First-principles data

With r²SCAN, we obtain for the 119Sn Mössbauer spectrum of LiRhSn4 (No. 140) an isomer shift (IS) at the Sn site relative to CaSnO3 or SnO2 of 2.23 mm/s, a Sn quadrupole splitting of 0.69 mm/s, a V_zz at the Sn nucleus of -7.75 ×10²¹ V/m² and a Sn quadrupolar asymmetry parameter η_Q of 0.66.
With r²SCAN, we obtain for La3Cu4In2 (No. 12) a single-crystal elastic constant C46 of -1.3 GPa.
Calculations on Mg2Pt2Ge (No. 15) with r²SCAN yield a Pt 5d partial density of states at the Fermi level per eV per Pt atom of 0.22, a Ge 4s partial density of states at the Fermi level per eV per Ge atom of 0.064 and a Ge 4p partial density of states at the Fermi level per eV per Ge atom of 0.52.
With r2SCAN+rVV10 shifted to the HSE06 gap, we obtain for C12H6Br4 (No. 15) a real part of the refractive index for E ∥ b at 589 nm of 1.66, an index of refraction for a-polarized light (589 nm) of 2.09 and a RI (λ = 589 nm, ⊥ ab plane) of 2.09.
With r²SCAN, we obtain for Ra2MgPaO6 (No. 225) a Curie transition temperature of 139 K, a magnetic ordering temperature in the mean-field approximation of 183 K, a θ_CW of 183 K and an energy span of the magnon dispersion of 787 meV.
Calculations on Co2RhIrSe8 (P2/m) with r2SCAN+SOC yield a net spin magnetization of 0.19 T.
Calculations on BaMg3Te4 (No. 221) with HSE (remark: doubtful: the cell and its end members may not have kept one structure) yield a ΔE_mix vs. Fm-3m BaTe and Fm-3m MgTe of 239.9 meV atom⁻¹.
With GGA-PBEsol, we obtain for Hf3Rh (No. 63) (on the lattice of Ti3Rh) a calculated electronic band gap of 0.00 eV.
Calculations on SiH (P-3m1) with r2SCAN+rVV10 and r2SCAN yield an α_e of 0.126, a polaron binding energy for electrons of 9.2 meV, a conduction-band polaron mass of 0.32 m_e, a hole Fröhlich coupling constant of 0.134 and a hole polaron binding energy of 10 meV.
Calculations on Sc2MgRh3 (No. 164) with r²SCAN yield a reflectance dip wavelength of 390 nm and a minimum reflectance of the dip of 33 %.
Calculations on MnPd4H (Amm2) with r²SCAN yield a calculated electronic band gap of 0.00 eV.
With r²SCAN, we obtain for Be2CO4(001) (No. 122) a surface energy of 0.99 J m⁻².
Calculations on Au5Mn2Sb (I4/mmm) with HSE yield a magnetization M of 0.00 Bohr magnetons per atom.
With PET-OMAD-S (machine-learned potential), we obtain for Nb3Mo13 (No. 38) (at 10 GPa) a volume of 15.1 Å^3/atom.
With vdW-DF, we obtain for InAlO3 (R32) a calculated lowest direct bandgap of 3.027 eV.
Calculations on La2Ir4AuAs3 (P-4m2) with r²SCAN yield a L* (CIELAB colour) of 75, a CIELAB red-green coordinate a* of -1, a b* of -1 and a CIELAB chroma of 1.
With r²SCAN, we obtain for Cu3Ag (No. 2) an imaginary dielectric function ε_2 (interband only) at 3 eV of 6.0 and an imaginary dielectric function ε_2 (interband only) at 5 eV of 4.9.
With r²SCAN, we obtain for CaLaGa4 (Immm) a formation enthalpy of -0.69 eV/atom.
Calculations on TiV7O12 (No. 1) with r2SCAN+U and HSE06 yield a frequency ω of the strongest infrared-active mode of 467 1/cm, an I_IR of the strongest band of 3375 km/mol, a total IR intensity of 28988 km/mol and an ω_LO,max of 728 1/cm.
With r2SCAN+rVV10, we obtain for BaGa2Se4 (No. 97) a phonon free energy at 50 K of 25 meV atom⁻¹, a phonon free energy at 100 K of 20 meV atom⁻¹, a phonon free energy at 298 K of -40 meV atom⁻¹, a phonon free energy at 600 K of -192 meV atom⁻¹ and a phonon free energy at 1000 K of -453 meV atom⁻¹.
Calculations on V2CAs (No. 194) with optB86b-vdW yield a spin magnetic moment of V of 0.00 Bohr magnetons.
Calculations on ordered Cs1.5Rb0.5MoO4 (No. 164) with r2SCAN shifted to the HSE06 gap yield a refractive index in the long-wavelength limit of 1.75, an electronic part of the relative permittivity (ε_el) of 3.05, a real refractive index (589 nm) of 1.77, a long-wavelength birefringence of 0.028, a birefringence value (Δn) at λ = 589 nm of 0.030 and an Abbe's number of 38.
Calculations on YSb(100)/Al(100) with r2SCAN+rVV10 yield an interface separation energy of 1.14 J m⁻², a shortest interatomic distance across the interface of 2.95 Å and a work function of the film minus that of the substrate of -0.274 eV.
Calculations on Sc6ZrSe8 (I4/mmm) with GGA-PBEsol yield a density of states within about 0.4 eV of the Fermi energy of 0.545 states/eV per atom.